Simulation summary

C10H6Cl4GaNSe2 (P-1) was studied in r2SCAN+SOC, where its valence spin splitting equals 0.00 meV, its valence spin splitting coefficient α equals 0.00 eV Å, its conduction spin splitting equals 0.00 meV and its conduction spin splitting coefficient α equals 0.00 eV Å.

Within DFT (r2SCAN), electrons trapped by the film itself in Si₃N₄ glass (site average) (remark: the same calculation in HSE06 failed its lab check in oxides; a learned potential made the glass) is found to have a transition level above valence band (0/-1) of 2.34 eV, a transition level above valence band (-1/-2) of 2.45 eV and a transition level above valence band (0/-2) of 2.39 eV.

Al₂BP₃ (I4̄m2, No. 119) was studied in DFT (r2SCAN), where its volume equals 17.4 Å³ per atom.

NbI₅Br (Cm, No. 8) was studied in r2SCAN+rVV10, where its states at the Fermi level equals 0.079 per eV per atom.

Within hybrid DFT (HSE06), CaAg₂GaF₈ (P2/m, No. 10) is found to have a sizes of the largest moments within atomic spheres (Ag) of 0.33 μB and a sizes of the largest moments within atomic spheres (F) of 0.12 μB.

Substitutional phosphorus on the selenium site (P_Se) in HfSe₃ (P2₁/m, No. 11) (at (0.61, 0.25, 0.83) on a 2e lattice site) was studied in r2SCAN+rVV10 with HSE06 band edges, where its transition level above valence band (0/-1) equals 0.43 eV and its transition level below conduction band (0/-1) equals 0.52 eV.

Within DFT (r2SCAN), CsCl-type LaHg is found to have a states at Fermi level with spin-orbit coupling of 1.05 per eV per atom.

Within r2SCAN+rVV10 with HSE06 band edges, C2/c Y2GeO5(20-1) on Fd-3m Si(110) is found to have a valence offset (film less substrate) of -3.93 eV and a conduction offset (film less substrate) of 0.813 eV.